VW4O12 (Fmmm) was studied in r2SCAN+U, where its principal EFG component Vzz at the V site equals 2.56 ×10²¹ V/m², its quadrupole asymmetry parameter for vanadium equals 0.56, its V quadrupolar coupling magnitude equals 3.22 MHz and its frequency of the uppermost V NQR line equals 0.668 MHz.
Nb2NiAl3 (R-3m, no. 166) was studied in LDA, where its bulk modulus B equals 179 GPa.
The (112) surface of La5Si3 (I4/mcm) (ending in half a plane of La over La) was studied in r2SCAN, where its sphere-integrated magnetic moment of the topmost lanthanum atoms equals 0.29 μ_B.
Ni3S4 (Fd-3m) was studied in r2SCAN, where its electronic density of states at the Fermi level N(EF) equals 0.41 per eV per atom.
Within WC, Cu6TeSe6 (R-3m, no. 166) is found to have a mean density of states in a window of roughly ±0.4 eV centred on EF of 0.450 states/eV per atom.
Within r2SCAN, NdCuSe2 (P2_1/c, no. 14) is found to have a C44 of 38.1 GPa, a C55 of 30.4 GPa, a C66 of 43.6 GPa, a C15 of 4.2 GPa, a C25 of -1.4 GPa and a C35 of -4.2 GPa.
Within r2SCAN, the v_Ta⁰ defect in TaVO4 (I4_1md, no. 109) (tantalum-rich environment) is found to have a defect formation enthalpy ΔHf of 6.88 eV.
Within r2SCAN shifted to the HSE06 gap, SrPbGeO4 (P2_12_12_1, no. 19) is found to have a long-wavelength refractive index of 1.97, an optical permittivity ε_opt of 3.89, a refractive index at 589 nm of 2.02, a birefringence in the long-wavelength limit of 0.012, a Δn at 589 nm of 0.016 and an Abbe value of 27.